| crystal | space group | theory | remark | result |
|---|---|---|---|---|
| Li$_{5}$Mg$_{2}$Rh$_{2}$As$_{3}$ | P3m1, #156 | PBE | - | unit cell volume (Z = 1) 176.4 Å³; volume per atom 14.70 Å³ |
| GaN | - | TM | - | unit cell volume (4 atoms) 45.78 Å³ |
| Ca$_{3}$MgNb$_{2}$N$_{6}$ | P1, #1 | MS1 | - | cell volume V 185.3 Å³; number of atoms in the cell 12; volume per atom 15.44 Å³ |
| Ti$_{5}$Cu$_{6}$Al | Immm, #71 | CHGNet 0.3.0 (machine-learned potential) | - | volume of the conventional unit cell 341.6 Å³; number of formula units Z 2 |
| HfZr$_{3}$Mo$_{2}$Ge$_{4}$ | Amm2, #38 | PET-OMat-S (machine-learned potential) | - | unit cell volume 358.3 Å³; number of formula units Z 2; volume per atom 17.92 Å³ |
| RbYCdN2 | P222 | PBEsol | - | cell volume 241.0 Å³; number of formula units Z 2 |
| Sr$_{3}$PBr$_{3}$ | Pm$\bar{3}$m, #221 | SCAN+rVV10 | - | unit cell volume 234.6 Å³; number of formula units Z 1; volume per atom 33.51 Å³ |
| Na$_{3}$P | Fm$\bar{3}$m, #225 | MACE-MPA-0 (machine-learned potential) | - | unit cell volume (Z = 4) 344.6 Å³ |
| TaVS$_{5}$ | Pm, #6 | PET-MAD-S 1.6 (machine-learned potential) | - | cell volume V (7 atoms) 146.2 Å³ |
| KAuS$_{2}$ | P2/c, #13 | HSEsol | - | unit cell volume (8 atoms) 243.7 Å³; volume per atom 30.46 Å³ |
| Al$_{3}$P$_{2}$As | Imm2, #44 | PET-MAD-S 1.6 (machine-learned potential) | - | conventional cell volume (Z = 2) 255.5 Å³ |
| Na3CdIn2O6 | C2/m | r2SCAN | - | volume of the unit cell 300.7 Å³; number of atoms in the cell 24 |
| ZrNi$_{2}$Hg$_{3}$ | P6/mmm, #191 | vdW-DF2 | - | unit cell volume (6 atoms) 127.4 Å³ |
| NbB$_{2}$ | I4$_{1}$/amd, #141 | r2SCAN | - | volume of the unit cell 110.5 Å³; number of formula units Z 4 |
| Hf$_{3}$TiSe$_{7}$Te | P3m1, #156 | rev-vdW-DF2 | - | unit cell volume (12 atoms) 296.9 Å³; volume per atom 24.74 Å³ |
| Fe | Fm$\bar{3}$m, #225 | WC | doubtful | volume of the unit cell 40.13 Å³; number of atoms in the cell 4 |
| PtAsCu$_{6}$ | Fm$\bar{3}$m, #225 | RPBE | - | unit cell volume (Z = 4) 433.4 Å³ |
| Li4CrSiO6 | No. 5 | r2SCAN+U | - | cell volume (Z = 2) 191.3 Å³; volume per atom 7.970 Å³ |
| AgSn | P2/m, #10 | PBEsol | - | cell volume V 125.6 Å³; number of formula units Z 3 |
| Sn$_{3}$GeSi$_{9}$C | Cm, #8 | PBEsol | - | cell volume V (Z = 2) 583.9 Å³ |
| Hf2ZrAuN | P4/mmm | MS-PBEl | - | conventional cell volume 84.86 Å³; number of formula units Z 1; volume per atom 16.97 Å³ |
| K$_{2}$AgInF$_{6}$ | Fm$\bar{3}$m, #225 | r2SCAN | - | volume of the conventional unit cell (40 atoms) 693.2 Å³ |
| Al(OH)$_{3}$ | Cm, #8 | r2SCAN+rVV10 | - | unit cell volume (Z = 4) 206.4 Å³; volume per atom 7.370 Å³ |
| Mg$_{3}$Fe$_{3}$Ti$_{2}$O$_{12}$ | P1, #1 | r2SCAN | - | cell volume 202.2 Å³; number of atoms in the cell 20 |